Simulation summary

compound	space group	theory	remark	result
GaTe	Pm-3m	MACE-MPA-0 (machine-learned potential)	-	cell volume V (2 atoms) 49.04 Å³
orthorhombic AuCs₂P	Cmcm, no. 63	SevenNet-0 (machine-learned potential)	doubtful: it relaxed to a cell whose proportions differ from the given one's by over 8%	unit cell volume 583.3 Å³; number of atoms in the cell 16
VW	Pm-3m	HSE06	-	conventional cell volume (Z = 1) 28.56 Å³
cubic Sn₄Ni₅Zr₄	P4̄3m, no. 215	PBE	-	conventional cell volume 238.2 Å³; number of formula units Z 1
Li2CdIn	F-43m	HSE12	-	cell volume V 306.3 Å³; number of atoms in the cell 16; volume per atom 19.14 Å³
monoclinic IrY₃Br₃	P2₁/m, no. 11	r2SCAN+rVV10	-	unit cell volume 399.0 Å³; number of atoms in the cell 14
cubic SrN₂O₆	Pa3̄, no. 205	rVV10	-	unit-cell volume (36 atoms) 470.9 Å³
ZnRh2NiC	P4/mmm	MACE-MPA-0 (machine-learned potential)	-	volume of the conventional unit cell 60.58 Å³; number of formula units Z 1
monoclinic PbSi₅C₅Sn	Cm, no. 8	PBEsol	-	cell volume 319.7 Å³; number of formula units Z 2; volume per atom 13.32 Å³
orthorhombic Ga₉ZnNb₄	Cmmm, no. 65	PBEsol	-	unit cell volume (Z = 2) 467.0 Å³
orthorhombic Sc₅Se₃	Pnma, no. 62	r²SCAN	-	volume of the conventional unit cell (32 atoms) 626.6 Å³
hexagonal Ti₂Hf₃Sc	P6̄2m, no. 189	MACE-MPA-0 (machine-learned potential)	-	unit cell volume (6 atoms) 124.1 Å³; volume per atom 20.68 Å³
SrCuSeF	P4/nmm	HSEsol	-	unit cell volume (8 atoms) 141.3 Å³
tetragonal SnNiFe₂	P4/mmm, no. 123	HISS	-	cell volume V 57.53 Å³; number of atoms in the cell 4
V7O8	I-42m	r²SCAN	-	unit cell volume (30 atoms) 298.5 Å³
tetragonal CaHN	I4mm, no. 107	PET-OMAD-S (machine-learned potential)	-	cell volume V (6 atoms) 68.58 Å³